First-principles data

* Y<sub>6</sub>Rh<sub>2</sub>AsTe<sub>3</sub> in C2/m: r2SCAN+rVV10 energy above hull (E<sub>hull</sub>) 89 meV atom⁻¹, E<sub>coh</sub> 5.35 eV per atom, total DOS at the Fermi energy 0.56 per eV per atom, bare Sommerfeld coefficient 15.8 mJ/(mol K²), density 6.26 g/cc, ΔH<sub>f</sub> (incl. SOC) -1.326 eV per atom
* WPt<sub>12</sub>Zn<sub>3</sub> in P4/mmm: DFT-r2SCAN energy above hull (E<sub>hull</sub>) 3 meV atom⁻¹, E<sub>coh</sub> 5.40 eV per atom, total DOS at the Fermi energy 0.79 per eV per atom, bare Sommerfeld coefficient 29.8 mJ/(mol K²), density 18.94 g/cc, ΔH<sub>f</sub> (incl. SOC) -0.340 eV per atom
* Sr<sub>2</sub>MnPt<sub>4</sub>Sb<sub>3</sub> in P-4m2: DFT-r2SCAN energy above hull (E<sub>hull</sub>) 44 meV atom⁻¹, E<sub>coh</sub> 4.58 eV per atom, total DOS at the Fermi energy 0.42 per eV per atom, bare Sommerfeld coefficient 9.9 mJ/(mol K²), density 10.16 g/cc, ΔH<sub>f</sub> (incl. SOC) -0.829 eV per atom
* Sr<sub>2</sub>CuRhO<sub>6</sub> in I4/m: DFT-r2SCAN energy above hull (E<sub>hull</sub>) 25 meV atom⁻¹, E<sub>coh</sub> 4.73 eV per atom, total DOS at the Fermi energy 0.21 per eV per atom, bare Sommerfeld coefficient 4.9 mJ/(mol K²), density 6.07 g/cc
* Mn<sub>2</sub>CuZn<sub>9</sub> in P-1: DFT-r2SCAN energy above hull (E<sub>hull</sub>) 58 meV atom⁻¹, E<sub>coh</sub> 2.01 eV per atom, total DOS at the Fermi energy 0.36 per eV per atom, bare Sommerfeld coefficient 10.2 mJ/(mol K²), density 7.65 g/cc
* Pd<sub>5</sub>Sb in Cmmm: DFT-r2SCAN energy above hull (E<sub>hull</sub>) 23 meV atom⁻¹, E<sub>coh</sub> 4.13 eV per atom, total DOS at the Fermi energy 0.54 per eV per atom, bare Sommerfeld coefficient 7.62 mJ/(mol K²), density 11.5 g/cc, ΔH<sub>f</sub> (incl. SOC) -0.287 eV per atom
* Ta<sub>2</sub>NbMo<sub>8</sub> in C2/m: DFT-r2SCAN energy above hull (E<sub>hull</sub>) 26 meV atom⁻¹, E<sub>coh</sub> 6.23 eV per atom, total DOS at the Fermi energy 0.49 per eV per atom, bare Sommerfeld coefficient 12.6 mJ/(mol K²), density 11.39 g/cc, ΔH<sub>f</sub> (incl. SOC) -0.109 eV per atom
* Mn<sub>5</sub>Rh<sub>6</sub>Al in Immm: DFT-r2SCAN energy above hull (E<sub>hull</sub>) 1 meV atom⁻¹, E<sub>coh</sub> 4.93 eV per atom, total DOS at the Fermi energy 0.47 per eV per atom, bare Sommerfeld coefficient 13.2 mJ/(mol K²), density 9.18 g/cc
* Y5RuSi2 in Pbam: DFT-r2SCAN energy above hull (E<sub>hull</sub>) 32 meV atom⁻¹, E<sub>coh</sub> 5.14 eV per atom, total DOS at the Fermi energy 0.71 per eV per atom, bare Sommerfeld coefficient 13.44 mJ/(mol K²), density 5.07 g/cc
* SrScPd<sub>2</sub>Al in I-4m2: DFT-r2SCAN energy above hull (E<sub>hull</sub>) 67 meV atom⁻¹, E<sub>coh</sub> 4.25 eV per atom, total DOS at the Fermi energy 0.64 per eV per atom, bare Sommerfeld coefficient 7.55 mJ/(mol K²), density 5.68 g/cc
* YMg<sub>8</sub>Ag<sub>4</sub> in I4/mmm: DFT-r2SCAN energy above hull (E<sub>hull</sub>) 11 meV atom⁻¹, E<sub>coh</sub> 2.42 eV per atom, total DOS at the Fermi energy 0.47 per eV per atom, bare Sommerfeld coefficient 14.3 mJ/(mol K²), density 4.43 g/cc
* Ca<sub>2</sub>Ru<sub>12</sub>P<sub>7</sub> in P-6: DFT-r2SCAN energy above hull (E<sub>hull</sub>) 0.0 meV atom⁻¹, E<sub>coh</sub> 5.64 eV per atom, total DOS at the Fermi energy 0.49 per eV per atom, bare Sommerfeld coefficient 24.1 mJ/(mol K²), density 8.40 g/cc
* Cs<sub>2</sub>YbCuCl<sub>6</sub> in Fm-3m: r2SCAN+rVV10 energy above hull (E<sub>hull</sub>) 0.0 meV atom⁻¹, E<sub>coh</sub> 3.71 eV per atom, total DOS at the Fermi energy 0.55 per eV per atom, bare Sommerfeld coefficient 12.9 mJ/(mol K²), density 4.40 g/cc, ΔH<sub>f</sub> (incl. SOC) -2.137 eV per atom
* LaCo<sub>2</sub>Zn in R-3m: DFT-r2SCAN energy above hull (E<sub>hull</sub>) 95 meV atom⁻¹, E<sub>coh</sub> 3.80 eV per atom, total DOS at the Fermi energy 0.58 per eV per atom, bare Sommerfeld coefficient 5.48 mJ/(mol K²), density 6.97 g/cc
* ordered Hf<sub>0.75</sub>Zr<sub>0.25</sub>Bi in Pmmn: r2SCAN+rVV10 energy above hull (E<sub>hull</sub>) 50 meV atom⁻¹, E<sub>coh</sub> 4.82 eV per atom, total DOS at the Fermi energy 0.58 per eV per atom, bare Sommerfeld coefficient 2.72 mJ/(mol K²), density 11.83 g/cc, ΔH<sub>f</sub> (incl. SOC) -0.288 eV per atom
* U<sub>3</sub>Pt<sub>3</sub>Sn<sub>4</sub> in I-43d: DFT-r2SCAN energy above hull (E<sub>hull</sub>) 16 meV atom⁻¹, E<sub>coh</sub> 5.32 eV per atom, total DOS at the Fermi energy 0.97 per eV per atom, bare Sommerfeld coefficient 22.9 mJ/(mol K²), density 12.51 g/cc, ΔH<sub>f</sub> (incl. SOC) -0.679 eV per atom
* Y<sub>2</sub>Rh<sub>3</sub>Ir<sub>3</sub>B<sub>4</sub> in P2/m: DFT-r2SCAN energy above hull (E<sub>hull</sub>) 22 meV atom⁻¹, E<sub>coh</sub> 6.66 eV per atom, total DOS at the Fermi energy 0.34 per eV per atom, bare Sommerfeld coefficient 9.6 mJ/(mol K²), density 11.58 g/cc, ΔH<sub>f</sub> (incl. SOC) -0.763 eV per atom
* Cu<sub>8</sub>Au in I4/mmm: DFT-r2SCAN energy above hull (E<sub>hull</sub>) 10 meV atom⁻¹, E<sub>coh</sub> 3.85 eV per atom, total DOS at the Fermi energy 0.29 per eV per atom, bare Sommerfeld coefficient 6.12 mJ/(mol K²), density 10.7 g/cc, ΔH<sub>f</sub> (incl. SOC) -0.014 eV per atom
* Y<sub>3</sub>HfRh<sub>4</sub> in P4/mmm: DFT-r2SCAN energy above hull (E<sub>hull</sub>) 6 meV atom⁻¹, E<sub>coh</sub> 5.95 eV per atom, total DOS at the Fermi energy 0.51 per eV per atom, bare Sommerfeld coefficient 9.60 mJ/(mol K²), density 9.23 g/cc, ΔH<sub>f</sub> (incl. SOC) -0.886 eV per atom
* HfCuAl in Imma: DFT-r2SCAN energy above hull (E<sub>hull</sub>) 38 meV atom⁻¹, E<sub>coh</sub> 5.02 eV per atom, total DOS at the Fermi energy 0.55 per eV per atom, bare Sommerfeld coefficient 3.87 mJ/(mol K²), density 9.43 g/cc, ΔH<sub>f</sub> (incl. SOC) -0.404 eV per atom
* BaPuN<sub>2</sub> in P6<sub>3</sub>/mmc: DFT-r2SCAN energy above hull (E<sub>hull</sub>) 0.0 meV atom⁻¹, E<sub>coh</sub> 4.91 eV per atom, total DOS at the Fermi energy 0.03 per eV per atom, bare Sommerfeld coefficient 0.28 mJ/(mol K²), density 9.54 g/cc, ΔH<sub>f</sub> (incl. SOC) -1.239 eV per atom
* TaPdAu<sub>4</sub> in C2/m: DFT-r2SCAN energy above hull (E<sub>hull</sub>) 78 meV atom⁻¹, E<sub>coh</sub> 4.38 eV per atom, total DOS at the Fermi energy 0.50 per eV per atom, bare Sommerfeld coefficient 7.08 mJ/(mol K²), density 17.67 g/cc, ΔH<sub>f</sub> (incl. SOC) -0.112 eV per atom
* Ag<sub>3</sub>SbTe<sub>4</sub> in C2/m: r2SCAN+rVV10 energy above hull (E<sub>hull</sub>) 22 meV atom⁻¹, E<sub>coh</sub> 2.86 eV per atom, total DOS at the Fermi energy 0.40 per eV per atom, bare Sommerfeld coefficient 7.52 mJ/(mol K²), density 7.58 g/cc, ΔH<sub>f</sub> (incl. SOC) -0.060 eV per atom
* Y2TiRh2 in C2/c: DFT-r2SCAN energy above hull (E<sub>hull</sub>) 20 meV atom⁻¹, E<sub>coh</sub> 5.50 eV per atom, total DOS at the Fermi energy 0.81 per eV per atom, bare Sommerfeld coefficient 9.50 mJ/(mol K²), density 6.85 g/cc
* Rb2Ir3S6 in C2/m: DFT-r2SCAN energy above hull (E<sub>hull</sub>) 5 meV atom⁻¹, E<sub>coh</sub> 4.45 eV per atom, total DOS at the Fermi energy 0.60 per eV per atom, bare Sommerfeld coefficient 15.6 mJ/(mol K²), density 6.23 g/cc, ΔH<sub>f</sub> (incl. SOC) -0.772 eV per atom
* LaSc<sub>2</sub>In<sub>3</sub> in P4/mmm: DFT-r2SCAN energy above hull (E<sub>hull</sub>) 36 meV atom⁻¹, E<sub>coh</sub> 3.75 eV per atom, total DOS at the Fermi energy 0.61 per eV per atom, bare Sommerfeld coefficient 8.58 mJ/(mol K²), density 6.35 g/cc
* ordered TiPdAgIn<sub>0.5</sub>Al<sub>0.5</sub> in P-4m2: DFT-r2SCAN energy above hull (E<sub>hull</sub>) 65 meV atom⁻¹, E<sub>coh</sub> 4.05 eV per atom, total DOS at the Fermi energy 0.46 per eV per atom, bare Sommerfeld coefficient 4.36 mJ/(mol K²), density 8.44 g/cc
* Ba3Mg4Ga4 in Immm: DFT-r2SCAN energy above hull (E<sub>hull</sub>) 59 meV atom⁻¹, E<sub>coh</sub> 2.53 eV per atom, total DOS at the Fermi energy 0.58 per eV per atom, bare Sommerfeld coefficient 15.0 mJ/(mol K²), density 4.02 g/cc
* ZrPdGa in Pnma: DFT-r2SCAN energy above hull (E<sub>hull</sub>) 91 meV atom⁻¹, E<sub>coh</sub> 4.93 eV per atom, total DOS at the Fermi energy 0.40 per eV per atom, bare Sommerfeld coefficient 2.82 mJ/(mol K²), density 8.42 g/cc
* ScPt6Zn in P4/mmm: DFT-r2SCAN energy above hull (E<sub>hull</sub>) 0.0 meV atom⁻¹, E<sub>coh</sub> 5.71 eV per atom, total DOS at the Fermi energy 0.76 per eV per atom, bare Sommerfeld coefficient 14.32 mJ/(mol K²), density 17.44 g/cc, ΔH<sub>f</sub> (incl. SOC) -0.728 eV per atom
* BaMgAgSb<sub>2</sub> in I-4m2: r2SCAN+rVV10 energy above hull (E<sub>hull</sub>) 73 meV atom⁻¹, E<sub>coh</sub> 3.26 eV per atom, total DOS at the Fermi energy 0.38 per eV per atom, bare Sommerfeld coefficient 4.45 mJ/(mol K²), density 6.01 g/cc, ΔH<sub>f</sub> (incl. SOC) -0.702 eV per atom
* ordered Hf<sub>0.25</sub>Ti<sub>0.75</sub> in Cmcm: DFT-r2SCAN energy above hull (E<sub>hull</sub>) 61 meV atom⁻¹, E<sub>coh</sub> 5.06 eV per atom, total DOS at the Fermi energy 0.80 per eV per atom, bare Sommerfeld coefficient 1.88 mJ/(mol K²), density 7.18 g/cc, ΔH<sub>f</sub> (incl. SOC) 0.044 eV per atom